Calculated properties

MnGa4O8 (C2/m, No. 12) (at T = 300 K) was studied in r²SCAN+U, where its median phonon mean free path for heat conduction equals 68 nm, its median group speed of heat-conducting phonon modes equals 3.7 km/s and its median τph (heat carriers) equals 17 ps.
BaCaAl4O8 (Imm2, No. 44) (at T = 300 K) was studied in DFT (r2SCAN), where its median phonon mean free path for heat conduction equals 18 nm, its median group speed of heat-conducting phonon modes equals 2.8 km/s and its median τph (heat carriers) equals 6.8 ps.
Within DFT (r2SCAN), Cs2UO4 (I4/mmm, No. 139) (at T = 300 K) is found to have a median phonon mean free path for heat conduction of 12 nm, a median group speed of heat-conducting phonon modes of 2.1 km/s and a median τph (heat carriers) of 7.2 ps.
CsAuTe (Pmma, No. 51) (at T = 300 K) was studied in r²SCAN+rVV10, where its median phonon mean free path for heat conduction equals 6.0 nm, its median group speed of heat-conducting phonon modes equals 1.0 km/s and its median τph (heat carriers) equals 5.6 ps.